| Crystal | Symmetry | Method | Volume of the unit cell (hexagonal axes) [Å³] | Number of formula units Z | Volume per atom [Å³] |
|---|---|---|---|---|---|
| InGaN2 | R-3m | PBEsol | 131.9 | 3 | 10.99 |